DFT results

1. Ta2CoIr3 [R-3m]: DFT-r2SCAN (remark: doubtful: the cells may be in different spin or electronic states, so their differences needn't come from the stated change) cell volume (hexagonal axes, 18 atoms) 269.0 Å³, volume per atom 14.95 Å³